## Y2GeSiO7 (space group Cm), -1% biaxial strain in the (010) plane
LDA results
computed min. direct gap: 4.261 eV

## ScRh2Sn2 (space group P-3m1)
r2SCAN results
ρ_calc: 8.46 g/cm³
atomisation energy per atom: 5.04 eV atom⁻¹
total DOS at the Fermi energy: 0.30 per eV per atom

## Cs2Hg3Se4 (space group Ibam)
r2SCAN+rVV10 results
electron effective mass m*: 0.24 mₑ

## Mg2SeS (space group P-4m2)
r2SCAN results
computed energy band gap: 3.48 eV

## LiBeAs (space group Pnma)
HSE06+D3 results
formation energy from the elements: -0.60 eV atom⁻¹

## Zn2InAl3O8 (space group Cm)
MACE-MPA-0+D3(BJ) (machine-learned potential) results
formation energy from the elements: -2.46 eV atom⁻¹

## HfTiRe (space group I4mm)
r2SCAN results
ρ_calc: 12.92 g/cm³
E_hull (compound itself excluded from the hull): 104 meV per atom
atomisation energy per atom: 6.47 eV atom⁻¹
total DOS at the Fermi energy: 0.53 per eV per atom

## Ce2SrPbO6 (space group R3)
HSEsol results
computed min. direct gap: 3.626 eV

## SrCoI4 (space group I41/a), transition: Néel
r2SCAN linear response results
θCW (linear response): -26 K

## MgZnO2 (space group P4/mmm), +0.8% biaxial strain in the (110) plane
PBEsol results
wavenumber of the lowest-lying optical phonon at the Brillouin zone centre (negative if imaginary): 174.6 cm⁻¹
mean κ_lat (T = 300 K): 15.76 W/m·K
κ_lat ⊥ c at room temperature: 16.31 W/m·K
lattice thermal conductivity parallel to c (300 K): 14.66 W/m·K
orientation-averaged phonon thermal conductivity at room temperature for isotopically pure material: 16.14 W/m·K

## brannerite-type MnV2O6
r2SCAN+rVV10 results
shear modulus μ: 55 GPa
E: 140 GPa

## Ca2TeI2 (space group R-3m)
rev-vdW-DF2 results
ρ_calc: 4.18 g/cm³
E_hull (compound itself excluded from the hull): 1 meV per atom